Calculated properties

Ga2NiHf6 [P-62m] by PBEsol+DMFT → linear specific heat coefficient γ 23.148 mJ/(mol K²)